crystal, functional, remark, electron barrier [eV], hole barrier [eV]
"Er3Si5/Si(100) interface, with O segregation", r2SCAN with HSE06 band edges, this method failed its lab check; 4f levels left out, 0.27, 0.85